{"compound": "HoH3", "space_group": "P-3c1", "system": "holes", "method": "r²SCAN with spin–orbit coupling", "remark": "The undoped crystal's own electrons and holes change the coefficient by 10 μV/K or more up to 10¹⁹ per cm³ at 300 K, up to 10¹⁹ at 600 K and up to 10²⁰ at 900 K, and the second set's often at heavier doping and lower temperature too. Those values hang on the gap, and on giving electrons and holes the same relaxation time. r2SCAN usually makes a gap too narrow. In the DFT code and without spin-orbit coupling, HSE06 gives these bands a gap of 0.18 eV", "Seebeck coefficient at 900 K and a carrier concentration of 1e+18 cm⁻³ [μV/K]": 14, "Seebeck coefficient at 900 K and a carrier concentration of 1e+19 cm⁻³ [μV/K]": 29, "Seebeck coefficient at 900 K and a carrier concentration of 1e+20 cm⁻³ [μV/K]": 98}
{"compound": "wadsleyite (magnesium orthosilicate)", "system": "mobile holes (h⁺)", "method": "HSE06 with spin–orbit coupling", "Seebeck coefficient at 900 K and a carrier concentration of 1e+18 cm⁻³ [μV/K]": 768, "Seebeck coefficient at 900 K and a carrier concentration of 1e+19 cm⁻³ [μV/K]": 569, "Seebeck coefficient at 900 K and a carrier concentration of 1e+20 cm⁻³ [μV/K]": 371, "Seebeck coefficient at 900 K and a carrier concentration of 1e+21 cm⁻³ [μV/K]": 171}